Compound & Space group & Method & Result \\
\hline
Au3AsSe4 & I-42m & vdW-DF-C09 & volume of the conventional unit cell 423.9 Å³; number of atoms in the cell 16 \\
ZrTiNbN3 & Imm2 & DFT-PBEsol & unit cell volume (12 atoms) 126.6 Å³ \\
CaHfSiO5 & C2/c & DFT-PBEsol & volume of the conventional unit cell (32 atoms) 403.3 Å³ \\
Ca2HfZrO6 & Fm-3m & SevenNet-l3i5 (machine-learned potential) & unit cell volume 565.0 Å³; number of formula units Z 4; volume per atom 14.13 Å³ \\
AgH & P63/mmc & PET-OMAD-S (machine-learned potential) & cell volume 39.18 Å³; number of formula units Z 2; volume per atom 9.794 Å³ \\
Ti3P & I-4 & SevenNet-l3i5 (machine-learned potential) & unit cell volume (32 atoms) 493.0 Å³ \\
PbHfO3 & P4mm & PBE+rVV10L & volume of the unit cell (Z = 1) 71.70 Å³ \\
Sn2SeS3 & R-3m & DFT-PBE & cell volume (hexagonal axes, 36 atoms) 912.3 Å³; volume per atom 25.34 Å³ \\
YSAt & P21/m & r2SCAN+D3(BJ)+SOC & cell volume V 213.9 Å³; number of atoms in the cell 6 \\
MgPtMnO4 & Imma & DFT-PBEsol & unit cell volume 322.9 Å³; number of formula units Z 4; volume per atom 11.53 Å³ \\
CaAg8In4 & I4/mmm & DFT-r2SCAN & unit cell volume (26 atoms) 532.5 Å³ \\
Nb5Ge3 & I4/mcm & rVV10 & unit cell volume (32 atoms) 550.1 Å³ \\
YGa3N4 & Pmm2 & PET-OMat-S (machine-learned potential) & conventional cell volume (Z = 1) 105.8 Å³; volume per atom 13.23 Å³ \\
BaSrAuAg & F-43m & DFT-PBEsol & cell volume 466.9 Å³; number of formula units Z 4; volume per atom 29.18 Å³ \\
TmAu3 & Pmmn & DFT-r2SCAN & unit cell volume (8 atoms) 153.3 Å³ \\
Tl4PbTe3 & I4/mcm & r2SCAN+rVV10 & unit-cell volume (Z = 4) 1034 Å³ \\
HfTiSiGe & Pm & PET-MAD-S 1.6 (machine-learned potential) & cell volume (8 atoms) 131.9 Å³ \\
LuOF & R-3m & r2SCAN+rVV10 & volume of the conventional unit cell (hexagonal axes, 18 atoms) 240.8 Å³ \\
K2BaSnI6 & R3 & DFT-PBEsol & cell volume (hexagonal axes) 1417 Å³; number of atoms in the cell 30; volume per atom 47.22 Å³ \\
LaBiOS2 & P4/nmm & r2SCAN+rVV10 & cell volume (10 atoms) 227.1 Å³ \\
CoSbP & P21/c & DFT-r2SCAN & cell volume V 194.8 Å³; number of formula units Z 4 \\
CaZnF4 & I41/a & PBE0 & cell volume V 311.0 Å³; number of atoms in the cell 24; volume per atom 12.96 Å³ \\
In2PSb & R3m & DFT-PBEsol & volume of the unit cell (hexagonal axes, 12 atoms) 358.3 Å³ \\
RbTe & P-62m & DFT-r2SCAN & cell volume (12 atoms) 581.8 Å³ \\
Sc2HgB3 & P-3m1 & DFT-r2SCAN & unit cell volume (Z = 2) 155.6 Å³ \\
CdZnGe2Sb4 & I-4 & r2SCANh & unit-cell volume (16 atoms) 475.1 Å³ \\
Co2TeO6 & P-31m & r2SCAN+U+rVV10 & unit cell volume 97.56 Å³; number of atoms in the cell 9 \\
BaSrHgBi2 & Cmc21 & DFT-r2SCAN & unit cell volume (Z = 4) 745.0 Å³ \\
MnInCd & Pmmm & PET-OMat-S (machine-learned potential) & unit cell volume (Z = 2) 120.1 Å³ \\
SrNbF6 & C2 & DFT-r2SCAN & volume of the conventional unit cell (Z = 2) 273.3 Å³ \\
Zr6CoSe2 & P-62m & DFT-r2SCAN & cell volume V 174.2 Å³; number of formula units Z 1 \\
CdTaNi2 & P4/mmm & AM05 & unit cell volume 58.44 Å³; number of atoms in the cell 4; volume per atom 14.61 Å³ \\